Calculated properties

## tetragonal V2Pd3 [I4/mmm, #139]
MACE-MPA-0 (machine-learned potential) results
remark: without LO-TO splitting
maximum zone-center phonon frequency (no LO-TO splitting): 234 cm⁻¹

## spinel Dy2CdS4, at a temperature of 600 K
r2SCAN+rVV10 results
lattice thermal conductivity (k_L): 2.6 W/m-K
κ_lat without phonon-isotope scattering: 2.6 W/m-K
lattice thermal conductivity κ_L for 100 nm grains: 1.5 W/m-K
phonon thermal diffusivity: 1.6 mm²/s
volumetric heat capacity at constant volume: 1.62 MJ/(m³ K)
heat-capacity-weighted anharmonic linewidth (% of frequency): 3.9